DFT results

When Mg2Ag3In3 (P-6m2) is calculated with LDA, the unit-cell volume (Z = 1) is 151.8 Å³.

When Cs4U3Si4O17 (Cm) is calculated with r2SCAN+U, the unit-cell volume is 1004 Å³ and the number of formula units Z is 2.

When NbNiPd (I4mm) is calculated with PBEsol, the unit-cell volume (Z = 2) is 85.40 Å³.

When TaNbMo2 (Pmmm) is calculated with MACE-MPA-0 (machine-learned potential), the unit-cell volume is 67.20 Å³ and the number of formula units Z is 1.

We ran PBEsol on MnV3Al2B4 (Cm) and found that its unit-cell volume is 194.6 Å³ and its number of atoms in the cell is 20.

We ran PBEsol on stishovite (SiO2) (P42/mnm) and found that its unit-cell volume (6 atoms) is 47.20 Å³.

We ran r2SCAN+rVV10 on Tl2CdCl4 (Fd-3m) and found that its unit-cell volume is 1831 Å³ and its number of formula units Z is 8.

We ran HSE06 on Ge2Si5C (Amm2) and found that its unit-cell volume is 289.7 Å³ and its number of atoms in the cell is 16.

We ran PET-OMat-S (machine-learned potential) on MoZnAl2 (I-4m2) and found that its unit-cell volume is 118.6 Å³ and its number of atoms in the cell is 8.

We ran PBEsol on ZrNiGe (P4/nmm) and found that its unit-cell volume is 92.77 Å³ and its number of atoms in the cell is 6.

When HgGeO3 (R32) is calculated with PBE, the unit-cell volume (hexagonal axes, 30 atoms) is 368.1 Å³.

When Mg2TiNbO6 (R3) is calculated with HSE06, the unit-cell volume (hexagonal axes) is 319.8 Å³ and the number of formula units Z is 3.

We ran MACE-MPA-0 (machine-learned potential) on Zr2Ni12Si7 (P-3) and found that its unit-cell volume (21 atoms) is 264.5 Å³.

We ran MACE-MPA-0 (machine-learned potential) on Y2PdSi (P2_1/m) and found that its unit-cell volume (8 atoms) is 181.1 Å³ and its volume per atom is 22.64 Å³.

We ran PBE+D4 on rhombohedral Sb2Se3 and found that its unit-cell volume (hexagonal axes) is 393.0 Å³ and its number of atoms in the cell is 15.

When Sn2(OH)Cl2F3 (C2/m) is calculated with r2SCAN+rVV10, the unit-cell volume (Z = 4) is 635.0 Å³ and the volume per atom is 17.64 Å³.

We ran PET-OMat-S (machine-learned potential) on Ru5Rh3 (Im-3m) and found that its unit-cell volume (Z = 2) is 229.0 Å³.

We ran r2SCAN+rVV10 on Ta2Mn (I4/mmm) and found that its unit-cell volume (6 atoms) is 92.19 Å³.

When Rh2Pt9Zn (P4/mmm) is calculated with r2SCAN, the unit-cell volume (Z = 1) is 178.4 Å³.

We ran r2SCAN+SOC on Ag5ZnP (P4/mmm) and found that its unit-cell volume (7 atoms) is 122.2 Å³.

When IrAl (Pm) is calculated with MACE-MPA-0 (machine-learned potential), the unit-cell volume is 115.3 Å³ and the number of atoms in the cell is 8.

When HfZr2MoN4 (Pmm2) is calculated with SevenNet-l3i5 (machine-learned potential), the unit-cell volume (Z = 1) is 93.57 Å³ and the volume per atom is 11.70 Å³.

When ZrTeSe4 (P2/m) is calculated with r2SCAN+D3(BJ), the unit-cell volume is 161.0 Å³, the number of atoms in the cell is 6 and the volume per atom is 26.83 Å³.

When BaSnN2 (I-42d) is calculated with r2SCAN, the unit-cell volume is 296.6 Å³ and the number of formula units Z is 4.